Calculated properties

MgInBr3 (magnesium indium bromide) [Pnma]
functional: r2SCAN+rVV10
elastic constant C11: 27.0 GPa
elastic constant C12: 16.0 GPa
elastic constant C13: 15.3 GPa
elastic constant C22: 45.2 GPa
elastic constant C23: 13.0 GPa
elastic constant C33: 32.6 GPa

marrite (AgPbAsS3)
functional: r2SCAN meta-GGA
elastic constant C11: 54.3 GPa
elastic constant C12: 28.9 GPa
elastic constant C13: 27.1 GPa
elastic constant C22: 50.3 GPa
elastic constant C23: 28.5 GPa
elastic constant C33: 41.2 GPa

Ca2Zn2Si3 [Cmcm]
functional: r2SCAN meta-GGA
elastic constant C44: 52.9 GPa
elastic constant C55: 45.2 GPa
elastic constant C66: 36.7 GPa

YZnPO [R-3m]
functional: r2SCAN meta-GGA
elastic constant C11: 203 GPa
elastic constant C12: 75.8 GPa
elastic constant C13: 56.3 GPa
elastic constant C33: 194 GPa
elastic constant C44: 55.4 GPa
elastic constant C14: -5.4 GPa

La3MgO (lanthanum magnesium oxide) [Cmmm]
functional: r2SCAN+rVV10
elastic constant C44: 35.0 GPa
elastic constant C55: 32.1 GPa
elastic constant C66: 22.4 GPa

Ba2Ga2Ge2P [C2/m]
functional: r2SCAN meta-GGA
elastic constant C44: 24.4 GPa
elastic constant C55: 36.6 GPa
elastic constant C66: 36.9 GPa
elastic constant C15: -22.0 GPa
elastic constant C25: -2.7 GPa
elastic constant C35: 8.8 GPa

reedmergnerite (NaSi3BO8)
functional: r2SCAN meta-GGA
elastic constant C44: 60.1 GPa
elastic constant C55: 40.4 GPa
elastic constant C66: 39.5 GPa
elastic constant C14: 0.5 GPa
elastic constant C15: 14.8 GPa
elastic constant C16: 8.0 GPa

La2MgPtO6 (lanthanum magnesium platinum oxide) [P2_1/c]
functional: r2SCAN meta-GGA
elastic constant C11: 260 GPa
elastic constant C12: 135 GPa
elastic constant C13: 115 GPa
elastic constant C22: 206 GPa
elastic constant C23: 93.8 GPa
elastic constant C33: 284 GPa

CaB2S4 [R-3]
functional: r2SCAN meta-GGA
elastic constant C15: 1.1 GPa

NpSe3 (neptunium selenide) [P2_1/m]
functional: r2SCAN+rVV10
elastic constant C46: 0.9 GPa

Ba2FeRuO6 (barium iron ruthenium oxide) [Fm-3m]
functional: r2SCAN+U
elastic constant C11: 252 GPa
elastic constant C12: 116 GPa
elastic constant C44: 107 GPa

BaZnMo2O8 (barium zinc molybdenum oxide) [P-3m1]
functional: r2SCAN meta-GGA
elastic constant C11: 110 GPa
elastic constant C12: 63.7 GPa
elastic constant C13: 41.8 GPa
elastic constant C33: 80.5 GPa
elastic constant C44: 18.3 GPa
elastic constant C14: 4.4 GPa

Ba3BiSb (barium bismuth antimonide) [P2_1/c]
functional: r2SCAN+rVV10
elastic constant C44: 17.7 GPa
elastic constant C55: 6.4 GPa
elastic constant C66: 13.9 GPa
elastic constant C15: -0.6 GPa
elastic constant C25: -0.6 GPa
elastic constant C35: -7.9 GPa

In2GaF8 (indium gallium fluoride) [C2/m]
functional: r2SCAN meta-GGA
elastic constant C44: 20.8 GPa
elastic constant C55: 59.3 GPa
elastic constant C66: 18.6 GPa
elastic constant C15: -20.4 GPa
elastic constant C25: 28.7 GPa
elastic constant C35: 6.5 GPa

NaCdVO4 (sodium cadmium vanadium oxide) [Cmcm]
functional: r2SCAN meta-GGA
elastic constant C44: 35.7 GPa
elastic constant C55: 30.7 GPa
elastic constant C66: 25.8 GPa

Hf2TiNi4Ge4 [Immm]
functional: r2SCAN meta-GGA
elastic constant C11: 304 GPa
elastic constant C12: 120 GPa
elastic constant C13: 99.8 GPa
elastic constant C22: 264 GPa
elastic constant C23: 101 GPa
elastic constant C33: 330 GPa

ZnScMo3O8 [Cc]
functional: r2SCAN+U
elastic constant C44: 51.1 GPa
elastic constant C55: 48.0 GPa
elastic constant C66: 49.3 GPa
elastic constant C15: -4.0 GPa
elastic constant C25: -10.5 GPa
elastic constant C35: 1.0 GPa

Fr3PdH5 (francium palladium hydride) [P4/mbm]
functional: r2SCAN meta-GGA
elastic constant C11: 19.7 GPa
elastic constant C12: 9.3 GPa
elastic constant C13: 8.7 GPa
elastic constant C33: 27.4 GPa
elastic constant C44: 2.0 GPa
elastic constant C66: 10.3 GPa

YbZn2As2 (ytterbium zinc arsenide) [P-3m1]
functional: r2SCAN meta-GGA
elastic constant C11: 131 GPa
elastic constant C12: 43.7 GPa
elastic constant C13: 39.0 GPa
elastic constant C33: 112 GPa
elastic constant C44: 35.4 GPa
elastic constant C14: 7.3 GPa

Mn3Cr3V2O16 [P1]
functional: r2SCAN+U
elastic constant C44: 57.0 GPa
elastic constant C55: 58.6 GPa
elastic constant C66: 94.6 GPa
elastic constant C14: 4.0 GPa
elastic constant C15: 1.5 GPa
elastic constant C16: -0.3 GPa

TaWGe (tantalum tungsten germanide) [P-62m]
functional: r2SCAN meta-GGA
elastic constant C11: 390 GPa
elastic constant C12: 182 GPa
elastic constant C13: 179 GPa
elastic constant C33: 338 GPa
elastic constant C44: 139 GPa

Cu2AuF8 [P-1]
functional: r2SCAN+rVV10
elastic constant C44: 9.3 GPa
elastic constant C55: 26.6 GPa
elastic constant C66: 7.8 GPa
elastic constant C14: -1.5 GPa
elastic constant C15: -11.9 GPa
elastic constant C16: 4.2 GPa

YMg2Pt2 intermetallic [I4/mmm]
functional: r2SCAN meta-GGA
elastic constant C11: 117 GPa
elastic constant C12: 85.0 GPa
elastic constant C13: 82.1 GPa
elastic constant C33: 173 GPa
elastic constant C44: 14.5 GPa
elastic constant C66: 40.1 GPa

Ba4InSbO8 [Cmmm]
functional: r2SCAN meta-GGA
elastic constant C44: 40.9 GPa
elastic constant C55: 64.1 GPa
elastic constant C66: 43.5 GPa

Ca3MoO6 (calcium molybdenum oxide) [P2_1/c]
functional: r2SCAN meta-GGA
elastic constant C46: -6.7 GPa

C11H12CoN2O4 [P-1]
functional: r2SCAN+rVV10
elastic constant C45: -1.3 GPa
elastic constant C46: 0.6 GPa
elastic constant C56: -5.1 GPa

Zr3Zn4Al2 intermetallic [C2/m]
functional: r2SCAN meta-GGA
elastic constant C46: 6.1 GPa

C5H8N2O3 [P2_1]
functional: r2SCAN+rVV10
elastic constant C44: 9.1 GPa
elastic constant C55: 8.5 GPa
elastic constant C66: 7.7 GPa
elastic constant C15: 6.0 GPa
elastic constant C25: 4.7 GPa
elastic constant C35: 3.0 GPa

SrRhGa6 intermetallic [P4/mmm]
functional: r2SCAN meta-GGA
elastic constant C11: 131 GPa
elastic constant C12: 39.2 GPa
elastic constant C13: 59.3 GPa
elastic constant C33: 126 GPa
elastic constant C44: 30.8 GPa
elastic constant C66: 31.6 GPa

Sr4MgSi2N6 [Fddd]
functional: r2SCAN meta-GGA
elastic constant C44: 39.3 GPa
elastic constant C55: 31.8 GPa
elastic constant C66: 31.5 GPa

MgPdF6 (magnesium palladium fluoride) [R-3]
functional: r2SCAN meta-GGA
elastic constant C11: 70.0 GPa
elastic constant C12: 0.5 GPa
elastic constant C13: 35.5 GPa
elastic constant C33: 98.9 GPa
elastic constant C44: 53.3 GPa
elastic constant C14: -23.0 GPa

YTa6C3S6 [C2/m]
functional: r2SCAN meta-GGA
elastic constant C11: 256 GPa
elastic constant C12: 68.4 GPa
elastic constant C13: 65.6 GPa
elastic constant C22: 255 GPa
elastic constant C23: 65.5 GPa
elastic constant C33: 190 GPa